First-principles data

Crystal, Symmetry, Functional, "Conventional cell volume (hexagonal axes, 18 atoms) [Å³]", Volume per atom [Å³]
Co5Ge, R32, r2SCAN, 199.3, 11.07